crystal & symmetry & functional & result \\
\hline
Y5In2Si & Pbam & DFT (r2SCAN) & Si 3p PDOS per atom integrated over occupied states 3.2; occupied Si 3p band centre relative to EF -2.20 eV \\
orthorhombic Co1 Ge1 Hf2 & Amm2 & DFT (r2SCAN) & Ge 4p PDOS per atom integrated over occupied states 3.2; occupied Ge 4p band centre relative to EF -3.46 eV \\